Calculated properties

formula; space group; theory; remark; result
wurtzite GaN; -; DFT-LDA; -; "volume of the conventional unit cell (4 atoms) 44.20 Å³; volume per atom 11.05 Å³"
BaCoFeAs2; I-4m2; CHGNet 0.3.0 (machine-learned potential); -; "unit cell volume 200.3 Å³; number of formula units Z 2; volume per atom 20.03 Å³"
orthorhombic V₂As₂₄O₄₁; P222; r²SCAN; -; "cell volume V (Z = 1) 867.0 Å³; volume per atom 12.94 Å³"
La3PN5; I4/mcm; r2SCAN+rVV10; -; "volume of the conventional unit cell 514.8 Å³; number of formula units Z 4"
Co3Pd3Sb2; P4mm; DFT-LDA; -; "conventional cell volume 109.7 Å³; number of atoms in the cell 8"
KRbGeAs2; Ima2; r²SCAN; -; "unit cell volume 648.2 Å³; number of formula units Z 4"
tetragonal YAl₇N₈; P4/mmm; PET-OMAD-S (machine-learned potential); -; volume of the conventional unit cell (Z = 1) 148.8 Å³
orthorhombic Fr₃KBr₄; Cmmm; PET-MAD-S 1.6 (machine-learned potential); doubtful: it relaxed to a cell whose proportions differ from the given one's by over 8%; "unit cell volume 763.6 Å³; number of atoms in the cell 16"
cubic Zr₃Ni₆Be₂; Im-3m; r²SCAN; -; "cell volume 576.4 Å³; number of formula units Z 4; volume per atom 13.10 Å³"
trigonal CaLaPd₂As₂; P-3m1; r²SCAN; -; "volume of the conventional unit cell 131.5 Å³; number of formula units Z 1"
Sc3GeN2; P63/mmc; r²SCAN; -; "volume of the conventional unit cell 167.8 Å³; number of formula units Z 2; volume per atom 13.98 Å³"
triclinic Na₇Cu₂F₁₁; P-1; r²SCAN; -; "cell volume 266.8 Å³; number of atoms in the cell 20"
tetragonal Ba₂TiNbO₆; P4/mmm; GGA-PBE; -; "volume of the conventional unit cell 136.3 Å³; number of formula units Z 1"
cubic HfScZnGa; F-43m; r²SCAN; -; "unit cell volume 288.3 Å³; number of atoms in the cell 16"
orthorhombic TaWN₂; Cmc2₁; r²SCAN; -; "cell volume 167.5 Å³; number of atoms in the cell 16"
monoclinic Cu₄Al₇SiO₁₆; P2/m; r2SCAN+U; -; unit cell volume (28 atoms) 262.6 Å³
rock-salt ZrC; Fm-3m; r²SCAN; -; "volume of the unit cell 104.6 Å³; number of formula units Z 4; volume per atom 13.07 Å³"
tetragonal LaMgRu₂Ge₂; P4mm; r²SCAN; -; "cell volume V 119.8 Å³; number of atoms in the cell 6"
tetragonal Zr₂ZnIn; P4/mmm; r²SCAN; -; "conventional cell volume 80.40 Å³; number of formula units Z 1; volume per atom 20.10 Å³"
Sr2ScVO6; P4/mmm; GGA-PBEsol; -; "cell volume V (10 atoms) 122.8 Å³; volume per atom 12.28 Å³"
orthorhombic CsHg₂AlTe₄; I222; HSE; -; "unit cell volume (16 atoms) 658.0 Å³; volume per atom 41.12 Å³"
GaAl4N2As3; R3m; HSE; -; "cell volume V (hexagonal axes) 523.8 Å³; number of atoms in the cell 30; volume per atom 17.46 Å³"
Ca2Rh3P; R-3m; GGA-PBEsol; -; cell volume (hexagonal axes, 18 atoms) 294.2 Å³
RbTa(PO4)2; R-3; r²SCAN; -; unit-cell volume (hexagonal axes, 36 atoms) 559.1 Å³